Ta7C (P63/mmc) by r2SCAN -> net moment per formula unit 0.00 μB
MnSe2 (R-3m) by r2SCAN+rVV10 -> net magnetic moment 3.02 μB/formula unit
Sc4C3 (I-43d) by LAK -> total magnetization per formula unit 0.00 Bohr magnetons
ZrGe2O6 (P42/mnm) by r2SCAN -> total magnetic moment 0.00 μB/formula unit
CaIn2P2 (R-3m) by r2SCAN -> total magnetic moment 0.00 μB per formula unit
Co3SnGeS2 (R-3m) by r2SCAN -> total spin moment 1.00 μB/formula unit
Gd3LuPa4O16 (P-4m2) by r2SCAN (remark: the magnetic order is undecided) -> magnetic moment 7.00 μB/formula unit
Li2PaF6 (P-31m) by r2SCAN -> total magnetization per formula unit 1.00 Bohr magnetons
A15 Zr3Sn (Pm-3n) by r2SCAN -> magnetic moment 1.0 μB/formula unit
InTiTe2 (P4/mmm) by PBEsol (remark: another spin order may be lower) -> total spin moment per formula unit 1.75 μB
FeGeO3 (Cmcm) by vdW-DF-cx (remark: another spin order may be lower) -> total spin moment 4.00 μB per formula unit
FeCoPt (P3m1) by PBEsol (remark: another spin order may be lower) -> net magnetic moment 4.62 μB/formula unit